Simulation summary

Nowotny–Juza CdLiP was studied in r2SCAN, where its volume of the unit cell (12 atoms) equals 226.1 Å³. Te6TiZr2 (space group C2/m) was studied in rev-vdW-DF2, where its conventional cell volume (18 atoms) equals 539.2 Å³. C2Co3Mg2Ni3 (space group P4mm) was studied in LDA, where its cell volume V equals 102.7 Å³ and its number of atoms in the cell equals 10. Ag3Cs2Rb (space group P-3m1) was studied in r2SCAN, where its volume of the conventional unit cell (Z = 1) equals 313.1 Å³. Within HSE06, CaVO2H (space group P4/mmm) is found to have a cell volume V (Z = 1) of 52.87 Å³. Within r2SCAN, KNaNbO5Pr (space group P4/nmm) is found to have a cell volume of 273.6 Å³ and a number of formula units Z of 2. Tl5VO4 (space group Pmn21) was studied in PBE+U, where its unit cell volume (Z = 2) equals 516.4 Å³. Zr2MoO6 (space group C2/m) was studied in r2SCAN, where its unit cell volume equals 203.7 Å³, its number of formula units Z equals 2 and its volume per atom equals 11.32 Å³. Within PBEsol, CuZn4 (space group I4/mmm) is found to have a unit cell volume (Z = 2) of 132.7 Å³ and a volume per atom of 13.27 Å³. Within r2SCAN+rVV10, Tl2HfI4Cl2 (space group C2/m) is found to have a unit cell volume of 623.7 Å³, a number of atoms in the cell of 18 and a volume per atom of 34.65 Å³. Cr2Te2O9 (space group C2/c) was studied in r2SCAN+rVV10, where its unit cell volume equals 555.4 Å³ and its number of formula units Z equals 4. Within PBE, TiRh3 (space group Pm-3m) is found to have a cell volume V of 57.17 Å³, a number of atoms in the cell of 4 and a volume per atom of 14.29 Å³. Within r2SCAN, HfPbPt6 (space group P4/mmm) is found to have a unit cell volume (8 atoms) of 133.4 Å³ and a volume per atom of 16.67 Å³. Bi2Te3-type In2Te3 (space group R-3m) was studied in r2SCAN+rVV10, where its conventional cell volume (hexagonal axes) equals 464.1 Å³ and its number of formula units Z equals 3. CaF6LuRb (space group P-6) was studied in PBEsol, where its unit cell volume (Z = 1) equals 120.7 Å³. In8N14Sn3Zn3 (space group P2_1) was studied in r2SCAN+rVV10, where its unit-cell volume (56 atoms) equals 813.7 Å³ and its volume per atom equals 14.53 Å³.